Simulation summary

| Crystal | Symmetry | Functional | Remark | Total spin moment [μB per formula unit] |
|---|---|---|---|---|
| CrCs2F4 | I4/mmm | PBEsol | not the ground state | 0.00 |
| K2MgO6Pu | Fm-3m | r2SCAN | - | 0.00 |
| Al6N5 | P3m1 | r2SCAN | - | 0.00 |
| B4ThV | Cmmm | r²SCAN+rVV10 | - | 0.00 |
| C7Sc4Ta3 | R-3m | PBEsol | - | 0.00 |
| Ba2NiPdSb2 | P-6m2 | PBEsol | - | 0.24 |
| rock salt CrN | - | optB86b-vdW | not the ground state | 2.23 |
| Co3Sc2Si5 | Ibam | r2SCAN | the magnetic order is undecided | 0.43 |
| Cu2P2Th | P-3m1 | PBE | - | 0.00 |
| Al3Ca3O14Si2Ta | P321 | r2SCAN | - | 0.00 |
| wurtz-kesterite GeLi2Se4Zn | - | r2SCAN | - | 0.00 |
| Ag8InAl7O16 | P1 | r²SCANh | - | 0.00 |
| As2CsRh2 | I4/mmm | r²SCAN+rVV10 | - | 0.00 |
| Al5Cr2O18V5 | P-3 | HSE06 | - | 0.00 |
| STe2 | P21 | r²SCAN+rVV10 | - | 0.00 |
| Eu2H6Ru | Fm-3m | EV93 | - | 14.00 |
| Ba2Cl2CoO2 | I4/mmm | rev-vdW-DF2 | another spin order may be lower | 2.50 |
| Na6Tl3In | P21/m | r2SCAN | - | 0.00 |
| ZnCrTe2 | I-42d | r²SCAN+rVV10 | - | 4.0 |
| D019 Al3La | - | r²SCAN+rVV10 | - | 0.00 |
| MnRu3V2 | P4/mmm | r2SCAN | not the ground state | 4.63 |
| Sc4As3Se | Cmmm | PBEsol | - | 0.00 |
| Mn2RuPtP2 | Pmn21 | r2SCAN | another spin order may be lower | 6.45 |
| Mg4O14W3 | C2/c | r²SCAN+U | - | 0.00 |
| scheelite-type AgO4Tc | I41/a | r²SCAN+rVV10 | - | 0.00 |
| Ni3MoO6 | R-3 | r²SCAN+U | - | 0.00 |
| F12Rb5Ti2 | P1 | r²SCAN+U | - | 1.00 |
| H5LiPdSr2 | Pmmm | r²SCAN+rVV10 | - | 0.00 |
| CaFe2O4Sr | I4/mmm | PBE | other calculations of this phase find no net moment | 6.34 |
| Bi2CuU | P4/nmm | WC | not the ground state | 2.41 |
| L10 CoPt | - | PBE | - | 2.27 |
| Rh5Y4Zr | P4/mmm | r2SCAN | - | 0.00 |